| crystal | symmetry | method | cell volume per atom [Å3/atom] |
|---|---|---|---|
| ZnSc₂Hf₃ | P4/mmm, tetragonal | HSE | 21.8 |
| ZnCd₅O₆ | C2/m, monoclinic | r²SCAN | 12.5 |